DFT results

* intermetallic TaNb2Au6Ga3 [Cmmm]: HSE03 atomic volume 17.1 Å³ per atom
* CsCdAs [P4/nmm]: SevenNet-0 (machine-learned potential) atomic volume 34.2 Å³ per atom